Computed values

Within r²SCAN, SrMg2Ag intermetallic (Cmcm, No. 63) is found to have an electron–phonon coupling constant λ of 0.29, a percentage of the electron-phonon coupling constant λ from the three lowest branches of 20 %, a superconducting transition temperature of 0.00 K, an anisotropic T_c of 0.00 K, a Sommerfeld constant γ including the electron-phonon factor (1 + λ) of 6.7 mJ/(K² mol of formula units) and a spin-summed density of states at the Fermi energy of 0.55 per eV per atom. Within PBEsol + SOC, Zr4C2SbSe (P-6m2, No. 187) is found to have an electron–phonon coupling constant λ of 0.37, a percentage of the electron-phonon coupling constant λ from the three lowest branches of 40 %, a superconducting transition temperature of 0.16 K, an anisotropic T_c of 0.37 K, a McMillan T_c of 0.19 K and an Allen-Dynes superconducting critical temperature of 0.19 K.